CsHS2O7 (P-1), electrons by HSE06 + SOC -> Seebeck coefficient at 300 K (doping 1e+18 per cm³) -417 μV/K, Seebeck coefficient at 300 K (doping 1e+19 per cm³) -226 μV/K, Seebeck coefficient at 300 K (doping 1e+20 per cm³) -75 μV/K